Calculations on cubic RuAl(100) on sodalite-type Ca4Al6O13(100) with r2SCAN+rVV10 (remark: this method failed a lab check: work of separation) yield a work of separation (WoS) of 1.33 J/m².